Computed values

We ran r²SCAN+rVV10 on Ba3PdBi2 in Pnma and found that its nearest-neighbour Pd–Bi distance is 2.94 Å and its nearest-neighbour Ba–Pd distance is 3.29 Å. When cubic MgZrPtAu in F-43m is calculated with r2SCAN, the nearest-neighbour Mg–Au distance is 2.86 Å, the nearest-neighbour Mg–Pt distance is 2.86 Å and the nearest-neighbour Zr–Pt distance is 2.86 Å. When La3PS2 in Immm is calculated with r²SCAN+rVV10, the nearest-neighbour La–P distance is 2.94 Å and the nearest-neighbour La–S distance is 2.96 Å. We ran r2SCAN on BaAu3Si in P4/nmm and found that its nearest-neighbour Au–Si distance is 2.46 Å and its nearest-neighbour Ba–Au distance is 3.38 Å. We ran r²SCAN+U+rVV10 on trigonal CeMnBr6 in P-31m and found that its nearest-neighbour Mn–Br distance is 2.69 Å and its nearest-neighbour Ce–Br distance is 2.79 Å. We ran r2SCAN on orthorhombic TaNb2Ru3 in Pmma and found that its nearest-neighbour Ta–Ru distance is 2.62 Å and its NN Nb–Nb separation is 2.69 Å. We ran r2SCAN on orthorhombic LuNiAl2 in Cmcm and found that its nearest-neighbour Ni–Al distance is 2.44 Å and its nearest-neighbour Lu–Ni distance is 2.73 Å. When orthorhombic Y2MnGe3 in Pmm2 is calculated with r2SCAN, the nearest-neighbour Mn–Ge distance is 2.41 Å, the NN Ge–Ge separation is 2.46 Å and the nearest-neighbour Y–Ge distance is 3.13 Å. We ran r2SCAN on tetragonal SrPdIn5 in P4/mmm and found that its nearest-neighbour Pd–In distance is 2.82 Å, its NN In–In separation is 3.00 Å and its nearest-neighbour Sr–In distance is 3.34 Å. When tetragonal CrMnCo2 in I4/mmm is calculated with r2SCAN, the NN Co–Co separation is 2.49 Å and the nearest-neighbour Cr–Mn distance is 2.49 Å. When hexagonal Mn4GaGeC2 in P-6m2 is calculated with r2SCAN, the nearest-neighbour Mn–C distance is 1.97 Å, the nearest-neighbour Mn–Ge distance is 2.55 Å and the nearest-neighbour Mn–Ga distance is 2.66 Å. We ran r²SCAN+U+rVV10 on TlAgMnBr5 in C2/c and found that its nearest-neighbour Mn–Br distance is 2.58 Å, its nearest-neighbour Ag–Br distance is 2.61 Å and its nearest-neighbour Tl–Br distance is 3.30 Å. When orthorhombic TaRuSi in Pnma is calculated with r2SCAN, the nearest-neighbour Ru–Si distance is 2.39 Å and the nearest-neighbour Ta–Si distance is 2.71 Å. We ran r²SCAN+U on SrFePuO6 in P-31c and found that its nearest-neighbour Pu–O distance is 2.00 Å, its nearest-neighbour Fe–O distance is 2.03 Å and its nearest-neighbour Sr–O distance is 2.53 Å. We ran r²SCAN+rVV10 on trigonal WMoTe2Se2 in P3m1 and found that its nearest-neighbour Mo–Se distance is 2.54 Å, its nearest-neighbour W–Se distance is 2.55 Å, its nearest-neighbour Mo–Te distance is 2.71 Å and its nearest-neighbour W–Te distance is 2.71 Å. When tetragonal Cu2BrCl in I-42d is calculated with r2SCAN, the nearest-neighbour Cu–Cl distance is 2.32 Å and the nearest-neighbour Cu–Br distance is 2.46 Å.